Computed values

TaTi<sub>2</sub>Sn<sub>2</sub>Se<sub>10</sub> (space group C2/m), atomically thin sheet, 1 layer by r2SCAN+D3(BJ) → cleavage energy 0.4 J m⁻²
ZrPt6Zn5 (space group Cmmm) by r2SCAN → unscreened Drude plasma energy 4.98 eV, lowest unscreened intraband plasma energy over electric-field directions 3.21 eV, solar absorptance at zero transmittance 41 %, light transmittance τ<sub>v</sub> of a 10 nm layer 21 %, spectral extent of optical hyperbolicity 0.00 eV, average imaginary part of the interband relative permittivity (800–2500 nm) 31
CsIBr2 (space group P63/mmc) by HSE06+D3 → magnetic moment per atom 0.0 μB per atom
Cs<sub>2</sub>MgZnAg<sub>2</sub>S<sub>4</sub> (space group C222) by r2SCAN → ΔH<sub>f</sub> -1.1 eV/atom